DFT results

LDA predicts that Mg3Zr2N3 (I4/mmm) has a net moment per formula unit of 0.00 μB.

HSE06 predicts that Ba2SrFe3O9 (P-3m1) (remark: another spin order may be lower) has a net moment per formula unit of 12.0 μB.

rVV10 predicts that B2 MnPd (Pm-3m) (remark: not the ground state) has a net moment per formula unit of 4.38 μB.

PBEsol gives FePtO3 (R-3) (remark: not the ground state) a net moment per formula unit of 0.00 μB.

MVS gives YMnRh2 (P4/mmm) (remark: another spin order may be lower) a net moment per formula unit of 4.82 μB.

r2SCAN+rVV10 gives SrBi2Se4 (I-42d) a net moment per formula unit of 0.00 μB.

PBEsol+SOC predicts that Fe3RhPd2 (Cmmm) has a net moment per formula unit of 9.86 μB.

r2SCAN predicts that Hf4CoGa (P4/mcc) has a net moment per formula unit of 0.00 μB.

r2SCAN gives Fe8Pt (I4/mmm) a net moment per formula unit of 22.43 μB.

r2SCAN predicts that NiTiS2 (Pnma) has a net moment per formula unit of 0.00 μB.

r2SCAN predicts that La2NdAl6 (P6/mmm) (remark: 4f moments left out) has a net moment per formula unit of 0.00 μB.

r2SCAN predicts that NpB2 (neptunium diboride) (P6/mmm) has a net moment per formula unit of 0.00 μB.